Computed values

| compound | space group | case | method | remark | E_surf [J m⁻²] |
|---|---|---|---|---|---|
| (0001)-oriented Al3RuO6 surface | R-3c, rhombohedral | - | r2SCAN meta-GGA | - | 1.95 |
| (100)-oriented GdFeO3-type bismuth manganite surface | - | 11.2-Å-thick slab | r2SCAN+rVV10 | doubtful: it includes the strain energy of another functional's geometry | 0.96 |
| Mn2Fe2GaGe | P3m1 | (10-12) surface | r2SCAN meta-GGA | - | 1.48 |
| (111)-oriented Ni6Zn2C surface | Fm-3m, cubic | 12.5-Å-thick slab | PET-OMat-S (machine-learned potential) | - | 1.76 |
| (011)-oriented LiCaP surface | Pnma, orthorhombic | - | r2SCAN+U | - | 0.98 |
| (101)-oriented (BF3)(SOF2)(CF4)2 surface | P1, triclinic | - | r2SCAN+D4 | - | 0.05 |
| (201)-oriented GeSi2N2 surface | Cmc2_1, orthorhombic | - | r2SCAN meta-GGA | may be polar | 1.99 |
| (100)-oriented orthorhombic ruthenium diboride surface | - | 7.1-Å-thick slab | DFT (PBEsol) | - | 2.95 |
| Au7Cu2 | P-62m | (10-10) surface, 20.0 Å film | r2SCAN meta-GGA | - | 1.12 |
| (11-24)-oriented BaAuGe surface | P6_3/mmc, hexagonal | - | r2SCAN meta-GGA | - | 0.65 |
| (110)-oriented Ca4Au5In surface | P4/mmm, tetragonal | 5.0-Å-thick slab | r2SCAN meta-GGA | - | 0.60 |
| HfTi3C4 | Pm-3m | (100) surface | r2SCAN meta-GGA | - | 1.75 |
| half-Heusler HfNiSn | F-43m | (100) surface, no spin | r2SCAN meta-GGA | - | 2.08 |
| (010)-oriented Ag8Zn4Sc3NbF28 surface | P1, triclinic | - | r2SCAN meta-GGA | - | 0.34 |
| (410)-oriented BaZnSb2 surface | Pnma, orthorhombic | - | r2SCAN meta-GGA | - | 0.44 |
| (010)-oriented ReGaSi surface | Fdd2, orthorhombic | - | r2SCAN meta-GGA | - | 1.94 |